Calculated properties

With r2SCAN+rVV10, we obtain for CoN2H5Cl (P1, No. 1) a unit cell volume (Z = 1) of 88.38 Å³ and a volume per atom of 9.820 Å³.

Calculations on Al4PdSc5 (P4/mmm, No. 123) with HSE12+SOC yield a unit cell volume of 188.7 Å³ and a number of formula units Z of 1.

With AM05, we obtain for NiRu2 (P-3m1, No. 164) a unit-cell volume of 37.56 Å³ and a number of atoms in the cell of 3.

Calculations on In5Ga2P5As2 (R3m) with HSE06 hybrid DFT yield a volume of the conventional unit cell (hexagonal axes, 42 atoms) of 1047 Å³ and a volume per atom of 24.92 Å³.

With DFT (PBEsol), we obtain for Pt3Nb (Pm-3m, No. 221) a unit cell volume (Z = 1) of 61.60 Å³.

Calculations on HfReIr2Co2Al2 (P-4m2) with DFT (PBEsol) yield a unit cell volume of 110.1 Å³ and a number of atoms in the cell of 8.

With DFT (PBEsol), we obtain for Pb3F5I (Cmc21) a unit cell volume (36 atoms) of 708.8 Å³.

With DFT (PBEsol), we obtain for TaSbO5 (Cmmm) a unit cell volume of 527.0 Å³ and a number of atoms in the cell of 28.

Calculations on LaBaAs (Fmmm, No. 69) with DFT (PBEsol) (remark: doubtful: it relaxed to a cell whose proportions differ from the given one's by over 8%) yield a volume of the conventional unit cell of 762.0 Å³ and a number of atoms in the cell of 24.

Calculations on Hf2TiRuN4 (Pmmm) with DFT (PBE) yield a conventional cell volume of 86.75 Å³ and a number of atoms in the cell of 8.

With HSE06+D3, we obtain for niobium iron antimonide (F-43m, No. 216) a volume of the unit cell of 195.4 Å³ and a number of formula units Z of 4.

With rev-vdW-DF2, we obtain for Cs3KCuCl5 (Imm2) a unit-cell volume (Z = 2) of 592.4 Å³.

Calculations on ordered NiS0.5Se0.5 (P-4m2, No. 115) with DFT (PBEsol) yield a volume of the unit cell of 66.81 Å³ and a number of atoms in the cell of 4.

With revPBE+D3(BJ), we obtain for cubic lithium antimonide a unit-cell volume (Z = 4) of 249.8 Å³.

Calculations on VTi2O4 (Fdd2, No. 43) with HSE06 hybrid DFT yield a unit-cell volume (Z = 8) of 586.3 Å³.

With PET-OMat-S (machine-learned potential), we obtain for Ga2YLa (P4/mmm, No. 123) a cell volume (Z = 1) of 99.12 Å³.